Simulation summary

Crystal; Symmetry; Method; Result
LiPd2GaO6; C2/c; r2SCAN; "cell volume V 468.4 Å³; number of formula units Z 4"
BaFe2As2; I4/mmm; r2SCAN; cell volume V (10 atoms) 215.2 Å³
YMoO3; Pnma; r2SCAN; cell volume V (Z = 4) 242.8 Å³
ZrSSe; P3m1; r2SCAN+rVV10; "cell volume V 72.75 Å³; number of formula units Z 1"
brownmillerite Sr2In2O5; Ima2; r2SCAN; "cell volume V (36 atoms) 561.6 Å³; volume per atom 15.60 Å³"
Sc2Ni9Sn; P4/mmm; r2SCAN; cell volume V (12 atoms) 149.3 Å³
sinoite (disilicon dinitride oxide); -; SevenNet-0+D3(BJ) (machine-learned potential); cell volume V (20 atoms) 238.2 Å³
NaRu2As2; I4/mmm; r2SCAN+rVV10; "cell volume V 176.3 Å³; number of atoms in the cell 10"
Ca2Pd2Sn; Fdd2; r2SCAN; cell volume V (Z = 8) 927.6 Å³
LaTi4Pd2; Pmmn; r2SCAN; cell volume V (Z = 4) 546.8 Å³
BaAg4O3; Ibam; r2SCAN; "cell volume V (64 atoms) 1164 Å³; volume per atom 18.18 Å³"
γ-lanthanum metal; -; WC; "cell volume V 70.74 Å³; number of atoms in the cell 2"